tetragonal B$_{4}$P$_{3}$As (space group I$\bar{4}$2m) by PET-OMat-S (machine-learned potential) => cell volume V (16 atoms) 196.3 Å³, volume per atom 12.27 Å³